Simulation summary

orthorhombic AlScBa$_2$O$_5$ (Imma) by r2SCAN -> volume of the conventional unit cell (Z = 4) 535.4 Å³
tetragonal NbTiN$_2$ (P4/mmm) by PET-MAD-S 1.6 (machine-learned potential) -> volume of the conventional unit cell 40.76 Å³, number of formula units Z 1